Compound	Space group	Method	Mean electron mass [m_e]
triclinic LaMgFe2O6 (lanthanum magnesium iron oxide)	P1, No. 1	r²SCAN+U	0.61
tetragonal Ba3GeO5	I4/mcm, No. 140	DFT (r2SCAN)	0.47